{"formula": "MgSc5O8", "sg": "R-3m", "xc": "DFT-r2SCAN", "unit cell volume (hexagonal axes) [Å³]": 507.8, "number of formula units Z": 3}